r²SCAN+rVV10 gives ZrSnS4 (zirconium tin sulfide) in Pmn2_1 a monolayer electron affinity of 6.28 eV, a layer thickness between outermost atomic planes of 2.91 Å, a layer strain upon isolation from the bulk of 0.0 %, an interlayer distance in the bulk crystal of 5.95 Å and a d_min (interlayer, atom to atom) of 3.70 Å. r²SCAN+rVV10 gives GaGePo in R-3m a monolayer electron affinity of 4.00 eV, a layer thickness between outermost atomic planes of 8.32 Å, a layer strain upon isolation from the bulk of -0.2 %, an interlayer distance in the bulk crystal of 11.82 Å and a d_min (interlayer, atom to atom) of 4.24 Å. r²SCAN+rVV10 predicts that RuOF2 in Pca2_1 has a monolayer electron affinity of 7.83 eV, a layer thickness between outermost atomic planes of 5.61 Å, a layer strain upon isolation from the bulk of 0.0 %, an interlayer distance in the bulk crystal of 7.39 Å and a d_min (interlayer, atom to atom) of 2.72 Å.